Simulation summary

r²SCANh predicts that Fe3Si2O8 (#14) has a volume of the unit cell (26 atoms) of 282.6 Å³ and a volume per atom of 10.87 Å³.
PBEsol predicts that Ni2Co7 (#162) has a volume of the unit cell of 93.62 Å³ and a number of formula units Z of 1.
r2SCAN predicts that NiPdIr4 (#38) has a volume of the unit cell (12 atoms) of 166.6 Å³.
r2SCAN predicts that MgLa3H4 (#123) has a volume of the unit cell of 157.3 Å³ and a number of atoms in the cell of 8.
LDA predicts that Hg2Cu4SiGeS8 (#6) has a volume of the unit cell (16 atoms) of 297.7 Å³.
PBEsol predicts that In2GaAl3P6 (P31m) has a volume of the unit cell of 262.9 Å³ and a number of formula units Z of 1.
r2SCAN predicts that Cd3MgSeTe2S (#6) has a volume of the unit cell of 244.0 Å³ and a number of formula units Z of 1.
r²SCAN+rVV10 predicts that Rb3KNa2P2 (P-3m1) has a volume of the unit cell of 515.8 Å³ and a number of formula units Z of 2.